crystal, space group, theory, DOS near E_F (about ±0.2 eV) [states/eV per atom]
C15 LaNi2, No. 227, AM05, 0.596